Calculated properties

| compound | symmetry | functional | result |
|---|---|---|---|
| InS (indium monosulfide) | I4/mmm, no. 139 | HSEsol | unit cell volume (Z = 4) 172.2 Å³ |
| NbReS<sub>4</sub> (niobium rhenium sulfide) | P-6m2, no. 187 | rVV10 | unit cell volume (6 atoms) 114.9 Å³ |
| C<sub>13</sub>H<sub>10</sub>Br<sub>2</sub>N<sub>2</sub>O | C2/c, no. 15 | r2SCAN+rVV10 | unit cell volume 1220 Å³; number of formula units Z 4 |
| Ba<sub>3</sub>SrHg<sub>2</sub> intermetallic | P4/mmm, no. 123 | r²SCAN | conventional cell volume 265.1 Å³; number of formula units Z 1 |
| Sc<sub>5</sub>GeSe<sub>2</sub>S<sub>3</sub> | C2/m, no. 12 | r²SCAN | volume of the unit cell 456.0 Å³; number of formula units Z 2 |
| Mg2C | Fm-3m | r2SCAN+rVV10 | conventional cell volume 158.1 Å³; number of atoms in the cell 12 |
| ZrNbN<sub>2</sub> (zirconium niobium nitride) | R-3m, no. 166 | PET-MAD-S 1.6 (machine-learned potential) | unit cell volume (hexagonal axes) 137.8 Å³; number of atoms in the cell 12 |
| SbClF<sub>2</sub> | Ama2, no. 40 | r2SCAN+rVV10 | unit cell volume (16 atoms) 339.7 Å³; volume per atom 21.23 Å³ |